Computed values

formula; space group; theory; result
In3Al2As3Sb2; No. 44; DFT-PBEsol; "conventional cell volume 567.1 Å³; number of formula units Z 2"
LaAs3O9; Cmcm; DFT (r2SCAN); conventional cell volume (52 atoms) 576.2 Å³